GeSi5 (P-3m1, No. 164) | AM05 | V/N: 21 Å3/atom
vanadium(V) oxide (P21/m, No. 11), (001) surface | r2SCAN+rVV10 | surface ionization potential (IP): 9.0 eV